DFT results

RhNi3Y2Si4 [P-4m2, No. 115]
functional: DFT-r2SCAN
remark: metallic, and in good metals electrons carry most of the heat
bulk over shear modulus: 1.89
longitudinal sound speed: 6.50 km/s
transverse sound speed: 3.62 km/s
mean sound speed: 4.03 km/s
Debye temperature: 487 K
minimum lattice thermal conductivity: 1.3 W/(m K)